Calculated properties

## V2RhIrGe2 in Pm, monoclinic
DFT-r2SCAN results
cell volume (24 atoms): 385.7 Å³

## Pt8Cu in I4/mmm, tetragonal
GFN1-xTB (tight binding) results
cell volume V (Z = 2): 303.0 Å³

## ZnScPdNi in F-43m, cubic
DFT-r2SCAN results
conventional cell volume (Z = 4): 235.6 Å³

## Ti4V3Co in Im-3m, cubic
DFT-r2SCAN results
unit cell volume: 243.8 Å³
number of atoms in the cell: 16

## RuPt in P4/mmm
PET-OMAD-S (machine-learned potential) results
unit cell volume: 28.23 Å³
number of atoms in the cell: 2

## LiAlBr4 in Cmcm
rev-vdW-DF2 results
cell volume (24 atoms): 662.2 Å³
volume per atom: 27.59 Å³

## In4N2PAs in Pmm2, orthorhombic
DFT-PBEsol results
cell volume V (8 atoms): 163.9 Å³

## Sr2MnVO6 in P4/mmm
DFT-PBEsol results
volume of the unit cell: 109.7 Å³
number of atoms in the cell: 10

## FePtSi2 in P4/mmm, tetragonal
mBEEF results
conventional cell volume (Z = 1): 49.07 Å³

## SrCuCrAs2 in F222, orthorhombic
DFT-r2SCAN results
conventional cell volume (20 atoms): 410.6 Å³

## Cd2SnGeBr8 in P-1, triclinic
vdW-DF2 results
conventional cell volume: 405.5 Å³
number of atoms in the cell: 12
volume per atom: 33.79 Å³

## Fe3WB4 in Pc, monoclinic
DFT-r2SCAN results
unit cell volume: 141.6 Å³
number of formula units Z: 2
volume per atom: 8.852 Å³

## SnSi5C6 in Cm, monoclinic
SevenNet-l3i5 (machine-learned potential) results
unit cell volume: 271.9 Å³
number of formula units Z: 2

## rock-salt indium monoselenide in Fm-3m, cubic
DFT-r2SCAN results
cell volume (Z = 4): 200.4 Å³

## LiMgIn3P4 in I222, orthorhombic
r2SCAN+rVV10 results
cell volume (Z = 2): 414.5 Å³

## LaCuAuGe2 in I-4m2, tetragonal
vdW-DF-cx results
unit-cell volume (10 atoms): 194.3 Å³

## Sr2ScNbO6 in Pmm2, orthorhombic
DFT-PBEsol results
unit cell volume: 132.4 Å³
number of formula units Z: 1

## CoCu in Cmme
PET-OMat-S (machine-learned potential) results
unit-cell volume: 91.50 Å³
number of atoms in the cell: 8

## RbCoF3 in Pm-3m
PBE+U results
conventional cell volume: 73.85 Å³
number of formula units Z: 1
volume per atom: 14.77 Å³

## SrPbSb2O4Cl2 in Amm2, orthorhombic
r2SCAN+rVV10 results
volume of the conventional unit cell (Z = 2): 370.3 Å³

## AgCuF6 in R-3, rhombohedral
DFT-r2SCAN results
volume of the unit cell (hexagonal axes, Z = 3): 299.3 Å³

## silicon diselenide in Fdd2, orthorhombic
r2SCAN+rVV10 results
conventional cell volume (Z = 24): 1983 Å³
volume per atom: 27.54 Å³

## CdHgSTe in P3m1
DFT (LDA) results
unit cell volume (4 atoms): 113.8 Å³

## YAl2N3 in P3m1, trigonal
SCAN results
cell volume (6 atoms): 76.38 Å³
volume per atom: 12.73 Å³